DFT results

* Sr2RhIr3As4 [#115], recoil-free γ-ray resonance absorption by iridium-193: DFT-r2SCAN average Mössbauer isomer shift (IS) referenced to iridium metal -0.17 mm/s
* Mo2Co3Ir3 [#38], recoil-free γ-ray resonance absorption by iridium-193: DFT-r2SCAN average Mössbauer isomer shift (IS) referenced to iridium metal 1.19 mm/s
* Np2Rh3Ir3 [#47], recoil-free γ-ray resonance absorption by iridium-193: DFT-r2SCAN average Mössbauer isomer shift (IS) referenced to iridium metal 0.86 mm/s
* CaIr2GaAs [#129], recoil-free γ-ray resonance absorption by iridium-193: DFT-r2SCAN average Mössbauer isomer shift (IS) referenced to iridium metal -0.08 mm/s
* HfZr2Ir3 [Immm], 193Ir Mössbauer spectrum: DFT-r2SCAN average Mössbauer isomer shift (IS) referenced to iridium metal 1.56 mm/s
* ScIr6Si4 [#187], recoil-free γ-ray resonance absorption by iridium-193: DFT-r2SCAN average Mössbauer isomer shift (IS) referenced to iridium metal -0.46 mm/s
* Zr6Co2Ir [#71], recoil-free γ-ray resonance absorption by iridium-193: DFT-r2SCAN average Mössbauer isomer shift (IS) referenced to iridium metal 1.66 mm/s
* Ir4Ge5 [#11], recoil-free γ-ray resonance absorption by iridium-193: DFT-r2SCAN average Mössbauer isomer shift (IS) referenced to iridium metal -0.66 mm/s